DFT results

Mg2MnRhAs2 (Ibam) was studied in r²SCAN, where its energy above the hull (EAH) equals 74 meV atom⁻¹, its cohesive energy of the solid equals 3.56 eV atom⁻¹, its D(EF) equals 0.51 per eV per atom, its unenhanced Sommerfeld coefficient γ equals 7.26 mJ/(mol K²) and its mass density equals 5.79 g/cc.